Computed values

crystal	symmetry	system	theory	remark	result
Sr2Ag2ZrS5	C2/m	-	HSE06 + SOC	-	undoped Seebeck coefficient at 900 K in the density-of-states scattering model -113 uV/K
hexagonal titanium(II) oxide	P6̄m2	-	r2SCAN+U	-	unsigned quadrupole coupling constant (QCC) of O 0.447 MHz; highest pure quadrupole resonance frequency of oxygen 0.134 MHz
KTlPb2Cl6	R3	+1% biaxial strain in the (10-10) plane	mBEEF	-	calculated minimum direct energy gap 3.564 eV
rhombohedral titanium gallium carbide (Ti₆GaC)	R3̄	-	r2SCAN meta-GGA	-	μ_Ti 0.09 μ_B
AgI2Br4	P1	-	r2SCAN+rVV10	-	g(EF) 0.28 per eV per atom
alpha-tin monotelluride	-	-	r2SCAN+rVV10	-	vib. free energy (50 K) 13 meV/atom; vib. free energy (100 K) 3 meV/atom; vib. free energy (200 K) -31 meV/atom; vib. free energy (298 K) -78 meV/atom; vib. free energy (600 K) -266 meV/atom; vib. free energy (1000 K) -576 meV/atom
hexagonal YNiGa intermetallic	P6₃/mmc	-	r2SCAN meta-GGA	metallic, and in good metals electrons carry most of the heat	B/G ratio 3.03; longitudinal wave speed cL 4.56 km/s; shear sound velocity 2.18 km/s; average sound velocity 2.46 km/s; Debye temperature 277 K; minimum lattice contribution to the thermal conductivity 0.71 W/m·K
Nb6MoIr	Amm2	-	r2SCAN meta-GGA	-	reflectivity at 450 nm 59 %; reflectivity at 550 nm 64 %; reflectivity at 633 nm 66 %; reflectivity at 650 nm 67 %